Computed values

Calculations on Ta6RuRh (space group I4/mmm) with r2SCAN yield a bare intraband plasma frequency ħω_p of 4.80 eV, a smallest principal value of unscreened ħω_p of 3.87 eV, a position of the lowest plasmon resonance of 22.34 eV, a plasmonic quality factor −ε_1/ε_2 at 633 nm of 0.27, a solar absorptivity of the opaque material of 35 % and a luminous transmittance T_lum for a 10 nm thin film of 20 %. With r2SCAN, we obtain for Zr5MoN6 (space group C2/m) a bare intraband plasma frequency ħω_p of 5.57 eV, a smallest principal value of unscreened ħω_p of 4.65 eV, a position of the lowest plasmon resonance of 3.45 eV, a transparency bandwidth above the plasmon resonance of 0.00 eV, a plasmonic quality factor −ε_1/ε_2 at 633 nm of 0.97 and a solar absorptivity of the opaque material of 30 %. Calculations on TiSnS2 (space group P63/mmc) with r2SCAN yield a bare intraband plasma frequency ħω_p of 4.30 eV, a smallest principal value of unscreened ħω_p of 2.14 eV, a position of the lowest plasmon resonance of 7.64 eV, a solar absorptivity of the opaque material of 48 % and a width of the hyperbolic region of 0.06 eV. Calculations on TaWGe (space group P-62m) with r2SCAN yield a bare intraband plasma frequency ħω_p of 2.52 eV, a smallest principal value of unscreened ħω_p of 2.02 eV, a position of the lowest plasmon resonance of 22.05 eV, a solar absorptivity of the opaque material of 45 %, a luminous transmittance T_lum for a 10 nm thin film of 13 % and a width of the hyperbolic region of 0.00 eV. Calculations on CaGa2Si2 (space group P-3m1) with r2SCAN yield a bare intraband plasma frequency ħω_p of 2.76 eV, a smallest principal value of unscreened ħω_p of 2.32 eV, a position of the lowest plasmon resonance of 0.76 eV, a transparency bandwidth above the plasmon resonance of 0.00 eV, a solar absorptivity of the opaque material of 53 % and a luminous transmittance T_lum for a 10 nm thin film of 22 %. With r2SCAN, we obtain for La2Pt2Zn3 (space group C2/m) a bare intraband plasma frequency ħω_p of 3.82 eV, a smallest principal value of unscreened ħω_p of 2.74 eV, a position of the lowest plasmon resonance of 12.50 eV, a plasmonic quality factor −ε_1/ε_2 at 633 nm of 0.14, a solar absorptivity of the opaque material of 42 % and a luminous transmittance T_lum for a 10 nm thin film of 25 %. Calculations on AgRh5S8 (space group F-43m) with r2SCAN yield a bare intraband plasma frequency ħω_p of 1.41 eV, a position of the lowest plasmon resonance of 21.01 eV, a solar absorptivity of the opaque material of 57 %, a luminous transmittance T_lum for a 10 nm thin film of 30 % and an average interband ε₂ between 800 and 2500 nm of 20. Calculations on Sc2MoIr5B2 (space group P4/mbm) with r2SCAN yield a bare intraband plasma frequency ħω_p of 4.04 eV, a smallest principal value of unscreened ħω_p of 2.08 eV, a position of the lowest plasmon resonance of 16.95 eV, a solar absorptivity of the opaque material of 44 %, a luminous transmittance T_lum for a 10 nm thin film of 16 % and a width of the hyperbolic region of 0.29 eV. Calculations on Sc8PTe4S3 (space group R-3m) with r2SCAN yield a bare intraband plasma frequency ħω_p of 2.72 eV, a smallest principal value of unscreened ħω_p of 1.54 eV, a position of the lowest plasmon resonance of 17.83 eV, a solar absorptivity of the opaque material of 54 %, a luminous transmittance T_lum for a 10 nm thin film of 43 % and a width of the hyperbolic region of 0.57 eV. Calculations on NdNiGe3 (space group Cmmm) with r2SCAN yield a bare intraband plasma frequency ħω_p of 3.95 eV, a smallest principal value of unscreened ħω_p of 2.45 eV, a position of the lowest plasmon resonance of 15.86 eV, a solar absorptivity of the opaque material of 45 %, a luminous transmittance T_lum for a 10 nm thin film of 23 % and a width of the hyperbolic region of 0.00 eV. Calculations on ZrTa (space group P4/nmm) with r2SCAN yield a bare intraband plasma frequency ħω_p of 5.57 eV, a smallest principal value of unscreened ħω_p of 4.37 eV, a position of the lowest plasmon resonance of 18.97 eV, a plasmonic quality factor −ε_1/ε_2 at 633 nm of 0.67, a solar absorptivity of the opaque material of 34 % and a luminous transmittance T_lum for a 10 nm thin film of 32 %. Calculations on MgPdZn4 (space group F-43m) with r2SCAN yield a bare intraband plasma frequency ħω_p of 3.99 eV, a position of the lowest plasmon resonance of 13.04 eV, an onset of interband transitions of 0.49 eV, a solar absorptivity of the opaque material of 40 %, a luminous transmittance T_lum for a 10 nm thin film of 13 % and an average interband ε₂ between 800 and 2500 nm of 30. With r2SCAN, we obtain for Pd5Au2Zn (space group I4/mmm) a bare intraband plasma frequency ħω_p of 5.45 eV, a smallest principal value of unscreened ħω_p of 4.97 eV, a plasmonic quality factor −ε_1/ε_2 at 633 nm of 0.67, a solar absorptivity of the opaque material of 32 %, a luminous transmittance T_lum for a 10 nm thin film of 30 % and a width of the hyperbolic region of 0.00 eV. With r2SCAN+U, we obtain for Np2ClF6 (space group Immm) a bare intraband plasma frequency ħω_p of 0.53 eV, a smallest principal value of unscreened ħω_p of 0.15 eV, a position of the lowest plasmon resonance of 0.84 eV, a transparency bandwidth above the plasmon resonance of 3.24 eV, a solar absorptivity of the opaque material of 91 % and a luminous transmittance T_lum for a 10 nm thin film of 97 %. Calculations on Mg3ZnGa (space group P1) with r2SCAN yield a bare intraband plasma frequency ħω_p of 5.37 eV, a smallest principal value of unscreened ħω_p of 4.36 eV, a position of the lowest plasmon resonance of 12.19 eV, a plasmonic quality factor −ε_1/ε_2 at 633 nm of 1.2, a solar absorptivity of the opaque material of 19 % and a luminous transmittance T_lum for a 10 nm thin film of 14 %. With r2SCAN, we obtain for NbRh2Au (space group P4/mmm) a bare intraband plasma frequency ħω_p of 3.26 eV, a smallest principal value of unscreened ħω_p of 3.00 eV, a position of the lowest plasmon resonance of 12.43 eV, a solar absorptivity of the opaque material of 37 %, a luminous transmittance T_lum for a 10 nm thin film of 8 % and a width of the hyperbolic region of 0.00 eV.